Computed values

- EuFr2O7P2 [C2/c]: DFT (r2SCAN) net spin moment 0.58 μ_B/atom
- CoMgRh2 [Fm-3m]: DFT (r2SCAN) net spin moment 0.95 μ_B/atom
- LaFe2H6 [P6/mmm]: DFT (r2SCAN) net spin moment 0.00 μ_B/atom
- Au2BiSi3 [Pmma]: DFT (r2SCAN) net spin moment 0.00 μ_B/atom